Calculated properties

formula	symmetry	functional	result
Ga2AlN2As	Cm	PBEsol	unit cell volume (12 atoms) 169.1 Å³; volume per atom 14.09 Å³
tetragonal CrZn₄	I4/m	MACE-MPA-0 (machine-learned potential)	unit cell volume 147.8 Å³; number of formula units Z 2